Simulation summary

formula	space group	method	result
LaAg2In2	I4/mmm	DFT-r2SCAN	average volume of lanthanum atoms by Bader partitioning 25.8 Å3; average volume of silver atoms by Bader partitioning 23.8 Å3; average volume of indium atoms by Bader partitioning 25.1 Å3
Mg8Ag6Sn	R-3	DFT-r2SCAN	average volume of magnesium atoms by Bader partitioning 8.1 Å3; average volume of silver atoms by Bader partitioning 36.9 Å3; average volume of tin atoms by Bader partitioning 28.1 Å3
As3Se4	C2/m	r2SCAN+rVV10	average volume of arsenic atoms by Bader partitioning 18.8 Å3; average volume of selenium atoms by Bader partitioning 26.4 Å3
Pt2Zn	P2/m	DFT-r2SCAN	average volume of platinum atoms by Bader partitioning 16.9 Å3; average volume of zinc atoms by Bader partitioning 10.0 Å3
Zr3Co7Cu2	R-3m	DFT-r2SCAN	average volume of zirconium atoms by Bader partitioning 13.8 Å3; average volume of cobalt atoms by Bader partitioning 13.6 Å3; average volume of copper atoms by Bader partitioning 12.9 Å3
C10H10N6O	C2/c	r2SCAN+rVV10	average volume of carbon atoms by Bader partitioning 9.3 Å3; average volume of hydrogen atoms by Bader partitioning 4.8 Å3; average volume of oxygen atoms by Bader partitioning 22.2 Å3; average volume of nitrogen atoms by Bader partitioning 13.4 Å3
Bi2Si2O7	C2/m	DFT-r2SCAN	average volume of bismuth atoms by Bader partitioning 18.6 Å3; average volume of silicon atoms by Bader partitioning 2.8 Å3; average volume of oxygen atoms by Bader partitioning 15.7 Å3
Rh3GeBi2	Cmc21	DFT-r2SCAN	average volume of rhodium atoms by Bader partitioning 18.0 Å3; average volume of germanium atoms by Bader partitioning 14.5 Å3; average volume of bismuth atoms by Bader partitioning 22.7 Å3
Zr4CuAl	I422	DFT-r2SCAN	average volume of zirconium atoms by Bader partitioning 19.6 Å3; average volume of copper atoms by Bader partitioning 21.5 Å3; average volume of aluminum atoms by Bader partitioning 18.7 Å3
RbBe2CrF8	R-3	r2SCAN+U	average volume of rubidium atoms by Bader partitioning 27.2 Å3; average volume of beryllium atoms by Bader partitioning 1.3 Å3; average volume of chromium atoms by Bader partitioning 7.4 Å3; average volume of fluorine atoms by Bader partitioning 15.1 Å3
C6H10N2Na2O10S2Zn	P21/c	r2SCAN+rVV10	average volume of sodium atoms by Bader partitioning 8.6 Å3; average volume of zinc atoms by Bader partitioning 9.1 Å3; average volume of carbon atoms by Bader partitioning 6.7 Å3; average volume of oxygen atoms by Bader partitioning 16.7 Å3; average volume of nitrogen atoms by Bader partitioning 13.1 Å3; average volume of hydrogen atoms by Bader partitioning 5.1 Å3
Y4SnGe2	I-42d	DFT-r2SCAN	average volume of yttrium atoms by Bader partitioning 17.5 Å3; average volume of tin atoms by Bader partitioning 40.6 Å3; average volume of germanium atoms by Bader partitioning 36.0 Å3
Na2Ni2USe4	P-1	DFT-r2SCAN	average volume of sodium atoms by Bader partitioning 10.1 Å3; average volume of nickel atoms by Bader partitioning 13.7 Å3; average volume of uranium atoms by Bader partitioning 20.0 Å3; average volume of selenium atoms by Bader partitioning 32.5 Å3
Co2AuSn4	R-3m	DFT-r2SCAN	average volume of cobalt atoms by Bader partitioning 14.3 Å3; average volume of gold atoms by Bader partitioning 24.0 Å3; average volume of tin atoms by Bader partitioning 20.7 Å3
Ca3Pt4Ga4	I-43m	DFT-r2SCAN	average volume of calcium atoms by Bader partitioning 15.1 Å3; average volume of platinum atoms by Bader partitioning 27.6 Å3; average volume of gallium atoms by Bader partitioning 18.2 Å3
GaAl3	I4/mmm	DFT-r2SCAN	average volume of gallium atoms by Bader partitioning 19.8 Å3; average volume of aluminum atoms by Bader partitioning 14.9 Å3
MnCo3	P4/mmm	DFT-r2SCAN	average volume of manganese atoms by Bader partitioning 11.1 Å3; average volume of cobalt atoms by Bader partitioning 11.8 Å3
K2HgSe	Fm-3m	r2SCAN+rVV10	average volume of potassium atoms by Bader partitioning 20.5 Å3; average volume of mercury atoms by Bader partitioning 36.7 Å3; average volume of selenium atoms by Bader partitioning 43.3 Å3
Ac2NiMnO6	C2/m	r2SCAN+U	average volume of nickel atoms by Bader partitioning 7.9 Å3; average volume of manganese atoms by Bader partitioning 6.5 Å3; average volume of actinium atoms by Bader partitioning 19.5 Å3; average volume of oxygen atoms by Bader partitioning 11.3 Å3
Tl3AcBi2Te6	C2/m	r2SCAN+rVV10	average volume of thallium atoms by Bader partitioning 32.3 Å3; average volume of bismuth atoms by Bader partitioning 27.2 Å3; average volume of actinium atoms by Bader partitioning 27.7 Å3; average volume of tellurium atoms by Bader partitioning 43.0 Å3
potassium hexafluororhodate(IV)	P-3m1	DFT-r2SCAN	average volume of potassium atoms by Bader partitioning 18.2 Å3; average volume of rhodium atoms by Bader partitioning 10.3 Å3; average volume of fluorine atoms by Bader partitioning 13.9 Å3
Ca2YPaSb4	P2/m	r2SCAN+rVV10	average volume of calcium atoms by Bader partitioning 15.0 Å3; average volume of yttrium atoms by Bader partitioning 17.0 Å3; average volume of protactinium atoms by Bader partitioning 23.5 Å3; average volume of antimony atoms by Bader partitioning 44.1 Å3
Ba4SrS5	Immm	r2SCAN+rVV10	average volume of barium atoms by Bader partitioning 27.4 Å3; average volume of strontium atoms by Bader partitioning 20.1 Å3; average volume of sulfur atoms by Bader partitioning 37.2 Å3
PaOBr	R-3m	r2SCAN+rVV10	average volume of protactinium atoms by Bader partitioning 20.6 Å3; average volume of oxygen atoms by Bader partitioning 11.6 Å3; average volume of bromine atoms by Bader partitioning 34.4 Å3